{"compound": "O5Pu2", "space_group": "C2/c", "method": "DFT-r2SCAN", "m_e* [m_e]": 5.20}
{"compound": "Pb3Bi2O8", "space_group": "C2/m", "method": "DFT-r2SCAN", "m_e* [m_e]": 0.67}
{"compound": "C22H36N6NiO2S4", "space_group": "P-1", "method": "r2SCAN+rVV10", "m_e* [m_e]": 12.00}
{"compound": "C18H12ClN2O2Rh", "space_group": "P-1", "method": "r2SCAN+rVV10", "m_e* [m_e]": 4.80}
{"compound": "Ba4HfMn3O12", "space_group": "R-3m", "method": "r2SCAN+U", "m_e* [m_e]": 40.00}
{"compound": "Cd2Pb2Se5Sn", "space_group": "P-1", "method": "revTPSS", "m_e* [m_e]": 0.29}
{"compound": "CaCu2Se2", "space_group": "P-3m1", "system": "on the lattice of CaCu2S2", "method": "HSE12s", "m_e* [m_e]": 0.19}
{"compound": "half-Heusler AlLiSn", "method": "DFT-r2SCAN", "m_e* [m_e]": 0.40}